Compound, Space group, System, Functional, Remark, Result, experiment
RbVCl2F, P4/mmm, -, r²SCAN+U, -, volume 21.6 Å³ per atom, -
Rh2FeSb, I4/mmm, -, r²SCAN, -, magnetisation 0.70 T; spin polarisation at Fermi level -36 %, "Rh2FeSb (phase not stated): saturation moment per atom 0.7 μB (77 K, in 7 kOe)"
Yb2O2(CO3), Cmcm, -, r²SCAN shifted to the HSE06 gap, -, refractive index at 589 nm (along a) 1.74; refractive index at 589 nm (along b) 1.83; refractive index at 589 nm (along c) 1.89, -
Ba3Ga4Pt4, Cmcm, -, r²SCAN, -, energy of formation -0.86 eV per atom, -
C11H9ClCuN9, P2_1/m, -, r²SCAN+rVV10, -, volume 10.1 Å³ per atom, -
Fe8O9, P-1, -, r²SCAN+U, -, bulk over shear modulus 2.31; longitudinal sound speed 6.72 km/s; transverse sound speed 3.52 km/s; mean sound speed 3.94 km/s; Debye temperature 535 K; minimum lattice thermal conductivity 1.6 W/(m K), -
CdCsLaTe3, Cmcm, -, "an optimally tuned hybrid (PBE-based, with a spin-orbit correction)", -, "theoretical excess of the least direct gap over the band gap, by the optimally tuned hybrid 0.07 eV", -
AlBa2MnTe5, Cmc2_1, -, HSE06, -, theoretical gap of one spin 1.95 eV, -
Ba2GeSe2Te2, P2_1/m, "point defect F_Te, Wyckoff site 2e at 0.61, 0.25, 0.91, growth conditions giving the lowest defect formation energy", r²SCAN+rVV10 with HSE06 band edges, -, formation energy with Fermi level in mid gap 1.46 eV, -
Cu2In2O2SSe, P4mm, lattice fixed to that of Cu2Bi2O2SSe, r²SCAN+D3(BJ), -, mean distance to the nearest neighbour 2.286 Å; mean distance from the In site to its 4 nearest neighbours 2.190 Å, -
InTe2Y, P3m1, -, r²SCAN + SOC, -, valence spin splitting 160 meV; valence spin splitting coefficient α 1.0 eV Å; conduction spin splitting 7 meV; conduction spin splitting coefficient α 0.12 eV Å, -
Pb3SeSn2Te4, Imm2, "(010) surface, d_slab = 12.6 Å", r²SCAN, -, surface energy 0.16 J/m², -
C15H8Br2O3, P-1, -, r²SCAN+rVV10 shifted to the HSE06 gap, -, refractive index at 589 nm (at 14° from a) 1.57; refractive index at 589 nm (at 19° from b) 2.02; refractive index at 589 nm (at 15° from c) 2.48, -
stannite-type Cu2HgSe4Sn, -, -, r²SCAN, -, shear modulus 21.5 GPa; Young's modulus 57.7 GPa; Poisson ratio 0.34; density 6.41 g/cm³; hydrostatic bulk modulus 60.0 GPa; universal anisotropy index 0.94, "density 6.514 g/cm³ (tetragonal, calculated from X-ray lattice parameters)"
O24Ti15V, P1, -, r²SCAN+U, -, bulk modulus 194 GPa, -
amorphous Ge24Sb36Te26S14, -, -, r²SCAN+rVV10, a learned potential made the glass, harmonic heat capacity (100 K) 0.189 J/(g K); harmonic heat capacity (150 K) 0.217 J/(g K); harmonic heat capacity (200 K) 0.230 J/(g K); harmonic heat capacity (250 K) 0.238 J/(g K); harmonic heat capacity (300 K) 0.242 J/(g K); harmonic heat capacity (400 K) 0.246 J/(g K), -